Computed values

With r²SCAN, we obtain for trigonal Hf6N in P-31m, #162 an electric field gradient (EFG) Vzz at hafnium nuclei of -16.7 ×10²¹ V/m², a quadrupole asymmetry parameter for hafnium of 0.27, an absolute value of the nuclear quadrupole coupling constant of hafnium of 1357 MHz, a highest NQR transition frequency for Hf of 289 MHz, an electric field gradient (EFG) Vzz at nitrogen nuclei of -0.36 ×10²¹ V/m² and a quadrupole asymmetry parameter for nitrogen of 0.00.
Calculations on rhombohedral Zn15Cu2Sr2 in R-3m, #166 with r²SCAN yield an electric field gradient (EFG) Vzz at strontium nuclei of -0.28 ×10²¹ V/m², a quadrupole asymmetry parameter for strontium of 0.00, an absolute value of the nuclear quadrupole coupling constant of strontium of 2.05 MHz, a highest NQR transition frequency for Sr of 0.341 MHz, an electric field gradient (EFG) Vzz at copper nuclei of -0.34 ×10²¹ V/m² and a quadrupole asymmetry parameter for copper of 0.00.
Calculations on cubic Al5Y3S12 in Ia-3d, #230 with r²SCAN yield an electric field gradient (EFG) Vzz at yttrium nuclei of -2.71 ×10²¹ V/m², a quadrupole asymmetry parameter for yttrium of 0.46, an electric field gradient (EFG) Vzz at sulfur nuclei of 4.78 ×10²¹ V/m², a quadrupole asymmetry parameter for sulfur of 0.62, an absolute value of the nuclear quadrupole coupling constant of sulfur of 8.02 MHz and a highest NQR transition frequency for S of 4.26 MHz.
Calculations on tetragonal CuPt9Zr2 in P4/mmm, #123 with r²SCAN yield an electric field gradient (EFG) Vzz at zirconium nuclei of -0.51 ×10²¹ V/m², a quadrupole asymmetry parameter for zirconium of 0.00, an absolute value of the nuclear quadrupole coupling constant of zirconium of 2.19 MHz, a highest NQR transition frequency for Zr of 0.657 MHz, an electric field gradient (EFG) Vzz at copper nuclei of 1.17 ×10²¹ V/m² and a quadrupole asymmetry parameter for copper of 0.00.
With r²SCAN, we obtain for tetragonal NiMg2CaBa in P4/mmm, #123 an electric field gradient (EFG) Vzz at calcium nuclei of -3.48 ×10²¹ V/m², a quadrupole asymmetry parameter for calcium of 0.00, an absolute value of the nuclear quadrupole coupling constant of calcium of 3.43 MHz and a highest NQR transition frequency for Ca of 0.735 MHz.
Calculations on KNH2 in P21/m with r2SCAN+rVV10 yield an electric field gradient (EFG) Vzz at potassium nuclei of 0.17 ×10²¹ V/m², a quadrupole asymmetry parameter for potassium of 0.99, an absolute value of the nuclear quadrupole coupling constant of potassium of 0.248 MHz, a highest NQR transition frequency for K of 0.143 MHz, an electric field gradient (EFG) Vzz at nitrogen nuclei of -7.73 ×10²¹ V/m² and a quadrupole asymmetry parameter for nitrogen of 0.76.
Calculations on monoclinic In2Co2La2C in C2/m, #12 with r²SCAN yield an electric field gradient (EFG) Vzz at lanthanum nuclei of 4.01 ×10²¹ V/m², a quadrupole asymmetry parameter for lanthanum of 0.75, an absolute value of the nuclear quadrupole coupling constant of lanthanum of 20.0 MHz, a highest NQR transition frequency for La of 4.02 MHz, an electric field gradient (EFG) Vzz at cobalt nuclei of 3.36 ×10²¹ V/m² and a quadrupole asymmetry parameter for cobalt of 0.53.
Calculations on tetragonal Mn4Nb5P4 in I4/m, #87 with r²SCAN yield an electric field gradient (EFG) Vzz at manganese nuclei of 1.34 ×10²¹ V/m², a quadrupole asymmetry parameter for manganese of 0.27, an absolute value of the nuclear quadrupole coupling constant of manganese of 10.7 MHz, a highest NQR transition frequency for Mn of 3.16 MHz, an electric field gradient (EFG) Vzz at phosphorus nuclei of 1.66 ×10²¹ V/m² and a quadrupole asymmetry parameter for phosphorus of 0.62.
With r²SCAN, we obtain for Ti4SiBi2 in I4/mcm an electric field gradient (EFG) Vzz at titanium nuclei of 2.01 ×10²¹ V/m², a quadrupole asymmetry parameter for titanium of 0.64, an absolute value of the nuclear quadrupole coupling constant of titanium of 12.0 MHz, a highest NQR transition frequency for Ti of 2.46 MHz, an electric field gradient (EFG) Vzz at silicon nuclei of 3.17 ×10²¹ V/m² and a quadrupole asymmetry parameter for silicon of 0.00.
With r²SCAN, we obtain for tetragonal InRh2Si2 in I4/mmm, #139 an electric field gradient (EFG) Vzz at rhodium nuclei of -5.93 ×10²¹ V/m², a quadrupole asymmetry parameter for rhodium of 0.00, an electric field gradient (EFG) Vzz at indium nuclei of 6.84 ×10²¹ V/m², a quadrupole asymmetry parameter for indium of 0.00, an absolute value of the nuclear quadrupole coupling constant of indium of 128 MHz and a highest NQR transition frequency for In of 21.3 MHz.
With r²SCAN, we obtain for La2Zn4GaAl3 in P-4m2 an electric field gradient (EFG) Vzz at lanthanum nuclei of 5.32 ×10²¹ V/m², a quadrupole asymmetry parameter for lanthanum of 0.29, an absolute value of the nuclear quadrupole coupling constant of lanthanum of 26.5 MHz, a highest NQR transition frequency for La of 5.63 MHz, an electric field gradient (EFG) Vzz at gallium nuclei of -5.68 ×10²¹ V/m² and a quadrupole asymmetry parameter for gallium of 0.00.
Calculations on Cu2C2N3H2Cl2 in Imma with r²SCAN yield an electric field gradient (EFG) Vzz at chlorine nuclei of 5.86 ×10²¹ V/m², a quadrupole asymmetry parameter for chlorine of 0.55, an absolute value of the nuclear quadrupole coupling constant of chlorine of 11.6 MHz and a highest NQR transition frequency for Cl of 6.08 MHz.
Calculations on SbSiTe3 in R-3 with r2SCAN+rVV10 yield an electric field gradient (EFG) Vzz at tellurium nuclei of 28.5 ×10²¹ V/m² and a quadrupole asymmetry parameter for tellurium of 0.22.
Calculations on rhombohedral YLi3S3 in R-3, #148 with r²SCAN yield an electric field gradient (EFG) Vzz at lithium nuclei of -0.039 ×10²¹ V/m², a quadrupole asymmetry parameter for lithium of 0.50, an absolute value of the nuclear quadrupole coupling constant of lithium of 0.038 MHz, a highest NQR transition frequency for Li of 0.020 MHz, an electric field gradient (EFG) Vzz at yttrium nuclei of -1.06 ×10²¹ V/m² and a quadrupole asymmetry parameter for yttrium of 0.00.
With r2SCAN+U+rVV10, we obtain for Tl2MnI2Br4 in C2/m an electric field gradient (EFG) Vzz at thallium nuclei of 3.88 ×10²¹ V/m², a quadrupole asymmetry parameter for thallium of 0.51, an electric field gradient (EFG) Vzz at manganese nuclei of 3.06 ×10²¹ V/m², a quadrupole asymmetry parameter for manganese of 0.05, an absolute value of the nuclear quadrupole coupling constant of manganese of 24.4 MHz and a highest NQR transition frequency for Mn of 7.32 MHz.
Calculations on hexagonal Sn2AuHf6 in P-62m, #189 with r²SCAN yield an electric field gradient (EFG) Vzz at tin nuclei of 10.7 ×10²¹ V/m² and a quadrupole asymmetry parameter for tin of 0.00.
Calculations on Hf2ZrNiPt2Al3 in Amm2 with r²SCAN yield an electric field gradient (EFG) Vzz at zirconium nuclei of 5.12 ×10²¹ V/m² and a quadrupole asymmetry parameter for zirconium of 0.50.
Calculations on tetragonal Ni2MgO4 in I41/a, #88 with r2SCAN+U yield an electric field gradient (EFG) Vzz at magnesium nuclei of -0.033 ×10²¹ V/m², a quadrupole asymmetry parameter for magnesium of 0.00, an absolute value of the nuclear quadrupole coupling constant of magnesium of 0.158 MHz, a highest NQR transition frequency for Mg of 0.047 MHz, an electric field gradient (EFG) Vzz at nickel nuclei of -4.63 ×10²¹ V/m² and a quadrupole asymmetry parameter for nickel of 0.20.
With r²SCAN, we obtain for BaCa(CO3)2 in P321 an electric field gradient (EFG) Vzz at barium nuclei of 3.75 ×10²¹ V/m², a quadrupole asymmetry parameter for barium of 0.14, an absolute value of the nuclear quadrupole coupling constant of barium of 21.4 MHz, a highest NQR transition frequency for Ba of 10.7 MHz, an electric field gradient (EFG) Vzz at calcium nuclei of 1.22 ×10²¹ V/m² and a quadrupole asymmetry parameter for calcium of 0.82.
Calculations on rhombohedral TaYN2 in R-3m, #166 with r²SCAN yield an electric field gradient (EFG) Vzz at yttrium nuclei of -3.78 ×10²¹ V/m², a quadrupole asymmetry parameter for yttrium of 0.00, an electric field gradient (EFG) Vzz at tantalum nuclei of -2.74 ×10²¹ V/m², a quadrupole asymmetry parameter for tantalum of 0.00, an absolute value of the nuclear quadrupole coupling constant of tantalum of 210 MHz and a highest NQR transition frequency for Ta of 45.1 MHz.
Calculations on NaGdCr2O8 in I-4m2 with r²SCAN yield an electric field gradient (EFG) Vzz at sodium nuclei of 0.56 ×10²¹ V/m², a quadrupole asymmetry parameter for sodium of 0.00, an absolute value of the nuclear quadrupole coupling constant of sodium of 1.40 MHz, a highest NQR transition frequency for Na of 0.698 MHz, an electric field gradient (EFG) Vzz at gadolinium nuclei of 2.72 ×10²¹ V/m² and a quadrupole asymmetry parameter for gadolinium of 0.00.
With r2SCAN+rVV10, we obtain for monoclinic PdTa2Se2S4 in C2/m, #12 an electric field gradient (EFG) Vzz at tantalum nuclei of -14.9 ×10²¹ V/m², a quadrupole asymmetry parameter for tantalum of 0.50, an absolute value of the nuclear quadrupole coupling constant of tantalum of 1139 MHz, a highest NQR transition frequency for Ta of 238 MHz, an electric field gradient (EFG) Vzz at selenium nuclei of 12.4 ×10²¹ V/m² and a quadrupole asymmetry parameter for selenium of 0.08.
Calculations on tetragonal Rh2SmB2C in I4/mmm, #139 with r²SCAN yield an electric field gradient (EFG) Vzz at carbon nuclei of -2.80 ×10²¹ V/m² and a quadrupole asymmetry parameter for carbon of 0.00.
Calculations on ZrTiMn4 in C2/m with r²SCAN yield an electric field gradient (EFG) Vzz at zirconium nuclei of -2.53 ×10²¹ V/m², a quadrupole asymmetry parameter for zirconium of 0.36, an absolute value of the nuclear quadrupole coupling constant of zirconium of 10.7 MHz, a highest NQR transition frequency for Zr of 3.15 MHz, an electric field gradient (EFG) Vzz at titanium nuclei of -1.18 ×10²¹ V/m² and a quadrupole asymmetry parameter for titanium of 0.71.